Crystal & Symmetry & Method & ΔE$_{mix}$ vs. P$\bar{3}$1m Ag$_2$HfCl$_6$ and P$\bar{3}$1m Ag$_2$HfBr$_6$ [meV atom⁻¹] \\
\hline
Ag2HfBr2Cl4 & C2/m & r²SCAN+rVV10 & -1.236 \\